formula	symmetry	case	method	result
PaI2Br	Imm2	-	DFT-HSE06	calculated minimum direct band gap 1.32 eV
PbZrO4	P21212, orthorhombic	(101)-oriented surface	DFT-r2SCAN	surface energy σ 1.20 J/m^2